DFT results

Compound & Space group & Functional & Result \\
\hline
w-BAs & - & GGA-PBEsol & conventional cell volume 54.12 Å³; number of atoms in the cell 4; volume per atom 13.53 Å³ \\
TlSrPb2SnV3O12 & P-1 & r²SCAN & conventional cell volume (Z = 2) 670.8 Å³ \\
Cu$_2$MoCl$_6$ & R$\bar{3}$, #148 & r²SCAN+rVV10 & conventional cell volume (hexagonal axes, Z = 3) 577.0 Å³ \\
LaTiSi$_2$ & Pmn2$_1$, #31 & GGA-PBEsol & conventional cell volume 156.7 Å³; number of formula units Z 2 \\
W$_2$MoGeSi$_5$ & Cm, #8 & MACE-MPA-0 (machine-learned potential) & conventional cell volume (18 atoms) 248.5 Å³; volume per atom 13.81 Å³ \\
Ga$_2$AlSb$_3$ & C222$_1$, #20 & r²SCAN & conventional cell volume 697.3 Å³; number of formula units Z 4; volume per atom 29.06 Å³ \\
BaPdGaGe$_2$ & I$\bar{4}$m2, #119 & r²SCAN & conventional cell volume 216.6 Å³; number of formula units Z 2; volume per atom 21.66 Å³ \\
H$_5$As$_3$O$_{10}$ & P$\bar{1}$, #2 & MACE-MPA-0+D3(BJ) (machine-learned potential) & conventional cell volume 193.0 Å³; number of formula units Z 1 \\
RhCu$_4$Zn & Cmmm, #65 & r²SCAN & conventional cell volume (Z = 2) 145.9 Å³; volume per atom 12.16 Å³ \\
half-Heusler LiZnN & - & GGA-PBE & conventional cell volume (12 atoms) 119.5 Å³ \\
TlZnInF$_6$ & Imma, #74 & r²SCAN & conventional cell volume 623.9 Å³; number of formula units Z 4 \\
TiNb$_3$W$_3$Al & R3, #146 & MACE-MPA-0 (machine-learned potential) & conventional cell volume (hexagonal axes, 24 atoms) 403.4 Å³ \\